Simulation summary

We ran r²SCAN+rVV10 on Ir2TlP2 in I4/mmm and found that its conventional cell volume is 198.1 Å³, its number of formula units Z is 2 and its volume per atom is 19.81 Å³.